Computed values

r²SCAN predicts that orthorhombic Ca1 Fe1 O1 Se1 (Pnma) has a bulk modulus of 65 GPa.

r²SCAN gives tetragonal B1 Co1 N1 Y1 (P4/nmm) a quadrupole coupling size (N) of 0.348 MHz and a highest NQR line (N) of 0.261 MHz.

r²SCAN predicts that tetragonal Au4 Ca1 Ga2 (I4/mmm) has a field gradient Vzz (Ca) of 0.78 ×10²¹ V/m², a field gradient's asymmetry (Ca) of 0.00, a quadrupole coupling size (Ca) of 0.772 MHz, a highest NQR line (Ca) of 0.165 MHz and a field gradient Vzz (Ga) of -0.76 ×10²¹ V/m².

r²SCAN predicts that hexagonal C2 Nb4 S1 Si1 (P-6m2) has a states at the Fermi level per eV per atom of its element (Nb 4d) of 0.66, a states at the Fermi level per eV per atom of its element (Si 3p) of 0.22, a states at the Fermi level per eV per atom of its element (C 2p) of 0.098 and a states at the Fermi level per eV per atom of its element (S 3p) of 0.13.

r2SCAN+U predicts that BaMnO2 (P3121) has a largest atomic moment of 3.81 μB, a magnetisation of 0.00 T and a lead of parallel spins over the best other order of -86 meV per magnetic atom.

PBEsol gives Na2HgSe2 (I4/mmm) (+0.8% biaxial strain in the (001) plane) (remark: without LO-TO splitting) a highest zone-center phonon frequency of 257 cm-1.

r²SCAN predicts that tetragonal Cu4 Ga1 La2 Si3 (P-4m2) (remark: metallic, and in good metals electrons carry most of the heat) has a bulk over shear modulus of 1.69, a longitudinal sound speed of 5.41 km/s, a transverse sound speed of 3.11 km/s, a mean sound speed of 3.46 km/s, a Debye temperature of 398 K and a minimum lattice thermal conductivity of 0.97 W/(m K).

r2SCAN+rVV10 gives lithium orthotantalate (001) with a strontium hydride bromide (001) overlayer a work of separation of 0.389 J/m², a shortest distance across of 2.69 Å and an interface dipole of 0.910 eV.

HSE06 gives the Al_{Ga}–V_{Zn} center in monoclinic Ga1 In1 O4 Zn1 (P2/m) (long-range-ordered alloy) (remark: Al_Ga–v_Zn can rearrange into a lower defect) a binding energy (positive if they attract) (Al_Ga(0) + v_Zn(-2) → Al_Ga–v_Zn(-2)) of 0.06 eV.

r2SCAN + SOC gives orthorhombic Ba1 Ca1 Mg1 Te3 (Cmcm) a undoped Seebeck coefficient (a, 900 K) of -533 μV/K and a undoped Seebeck coefficient (b, 900 K) of -448 μV/K.

r2SCAN+U+rVV10 predicts that orthorhombic Br2 Co2 O3 Te1 (Pccn) has a net magnetic moment of 0.00 μB/atom.

r2SCAN with HSE06 band edges predicts that V_{Se} in monoclinic ordered CuBSe0.5S1.5 (C2) has a unpaired electrons (charge +2) of 0.00, a unpaired electrons (charge 0) of 0.00, a unpaired electrons (charge -1) of 1 and a unpaired electrons (charge -2) of 0.00.